Computed values

DFT (r2SCAN) predicts that Zr5CBi3 [P63/mcm] has a N(E_F) with SOC of 0.62 per eV per atom.
DFT (r2SCAN) predicts that the La-Mg-In compound La2Mg2In3 [No. 63] has an unscreened Drude plasma energy of 2.32 eV, a lowest principal unscreened plasma frequency of 1.71 eV, a lowest plasmon energy ħω_pl of 11.55 eV, a plasmonic figure of merit −ε′/ε″ at 633 nm of 0.05, a solar absorptance of an opaque sample of 44 % and a daylight transmittance of a 10 nm film of 21 %.
DFT (r2SCAN) predicts that the Co-Ga-Sn compound CoGaSn [No. 216] has a reflectance dip wavelength of 630 nm and a dip reflectance of 45 %.
r²SCAN+rVV10 gives CuMnInTe3 (copper manganese indium telluride) [No. 8] a second-order elastic constant C46 of -4.4 GPa.
hybrid DFT (HSE06) predicts that Ag3SF [R3] has a high-frequency dielectric constant ε_∞ of 5.39, an index of refraction of 2.32, an optical birefringence of 0.018, a normal-incidence reflectivity from ε_∞ of 0.158 and an electronic polarizability α_e of 13.7 Å³ per formula unit.
optB88-vdW gives a neutral vacant P site (site 1 of 2) in Sr8AuP5 (strontium gold phosphide) [No. 82] (28-site supercell) a computed energy gap between occupied and unoccupied states of 0.000 eV.
r²SCAN+rVV10 predicts that RbAuPaSe3 (rubidium gold protactinium selenide) [No. 63] has a Pa-projected spin moment magnitude from a calculation with spin-orbit coupling of 0.90 μ_B.
DFT (r2SCAN) gives the Pd-Cu-Al compound Pd2CuAl3 [No. 164] a mean Pd Bader volume of 22.9 Å3, a mean Cu Bader volume of 16.1 Å3 and a mean Al Bader volume of 6.9 Å3.
DFT (r2SCAN) gives Bi5Rh2O12 [C2/m] a reflectance dip wavelength of 650 nm and a dip reflectance of 15 %.
r²SCAN+rVV10 gives SiAs2Te4 [No. 166] an interband imaginary permittivity ε″ at 3 eV of 11 and an interband imaginary permittivity ε″ at 5 eV of 2.7.
DFT (r2SCAN) gives the La-Co-Sn compound La3CoSn2 [No. 62] a V/N of 30.1 Å^3/atom.
r²SCAN+U predicts that FeAsO4 [No. 74] has a one-dimensional rms displacement of Fe atoms at 0 K of 0.040 Å, a one-dimensional rms displacement of As atoms at 0 K of 0.035 Å and a one-dimensional rms displacement of O atoms at 0 K of 0.058 Å.
r²SCAN with spin–orbit coupling gives holes in α-LiAlH4 a S at carrier concentration 1e+18 cm⁻³ and T = 300 K of 573 uV/K, a S at carrier concentration 1e+19 cm⁻³ and T = 300 K of 376 uV/K, a S at carrier concentration 1e+20 cm⁻³ and T = 300 K of 188 uV/K and a S at carrier concentration 1e+21 cm⁻³ and T = 300 K of 52 uV/K.
DFT (r2SCAN) gives CaY2PtO6 (calcium yttrium platinum oxide) [No. 14] a frequency of the strongest IR mode of 525 cm^-1, a maximum IR mode intensity of 879 km/mol, a sum of IR intensities of 7442 km/mol and a frequency of the highest polar LO mode of 697 cm^-1.
DD-RSH-CAM predicts that VCoSi (vanadium cobalt silicide) [No. 216] ((001) plane strained biaxially by +2.4%, remaining dimensions unchanged) has a computed energy band gap of 1.16 eV.
hybrid DFT (HSE06) gives a Zr-on-Y substitution in YRh2PtB (yttrium rhodium platinum boride) [No. 10] (sublattice concentration 1/6) a density of states N(E) averaged over approximately E_F ± 0.4 eV of 0.269 states/eV per atom.
DFT (r2SCAN) gives the (11-20) surface of ScSH [P-6m2] (5.2 Å film) a surface electron affinity χ of 3.69 eV.
r²SCAN+rVV10 predicts that NbOF3 [No. 39] (at a temperature of 300 K) has a median group velocity of heat-carrying phonons along the direction of lowest thermal conductivity of 1.5 km/s and a median heat-carrier lifetime in the least thermally conductive direction of 2.7 ps.
r²SCAN+rVV10 gives a Ni-on-Co substitution in Nb-Cr-Co compound Nb2Cr3Co [No. 166] (sublattice concentration 1/4) a density of states N(E) averaged over approximately E_F ± 0.4 eV of 1.253 states/eV per atom.
r²SCAN+D3(BJ) predicts that WVS3Se [No. 156] ((0001) in-plane biaxial strain of +1.5%) has a V/N of 18.7 Å^3/atom.
r²SCAN+U+rVV10 predicts that InAlVCl6 (indium aluminum vanadium chloride) [No. 163] has an energy separation to the next valence band of the same spin of 0.00 eV.
r²SCAN+U gives orthorhombic YFeO3 (remark: without LO-TO splitting) a highest phonon wavenumber at q = 0 (without LO–TO splitting) of 650 cm^-1.
DFT (r2SCAN) gives Sr2AgAu [Amm2] a plasma energy ħω_p of 4.25 eV, an RMS Fermi velocity of 5.78 ×10⁵ m/s, a ρ_0λ product of 17.3 ×10⁻¹⁶ Ω m², a plasma frequency along the direction where it is lowest of 3.71 eV, a max. plasma freq. of 4.94 eV and a resistivity–mean free path product along the best axis of 13.9 ×10⁻¹⁶ Ω m².
DFT (r2SCAN) predicts that the Y-Sc-Hf compound YSc3Hf [No. 51] has a N(E_F) with SOC of 1.25 per eV per atom and an E_coh (SOC) of 4.32 eV atom⁻¹.